Computed values

crystal & space group & theory & refractive index at long wavelengths & electronic permittivity & refractive index at 589 nm & birefringence at long wavelengths & birefringence at 589 nm & Abbe number \\
\hline
CaHfO$_{3}$ & #148 & r2SCAN shifted to the HSE06 gap & 1.90 & 3.59 & 1.92 & 0.056 & 0.060 & 48 \\